formula; symmetry; case; theory; upper cut-off frequency enclosing 50% of the integrated spectral thermal conductivity κ(ω) [cm⁻¹]; upper cut-off frequency enclosing 90% of the integrated spectral thermal conductivity κ(ω) [cm⁻¹]
yttrium manganese aluminum sulfide YMnAlS4; Imma, No. 74; at T = 300 K; r2SCAN; 47; 129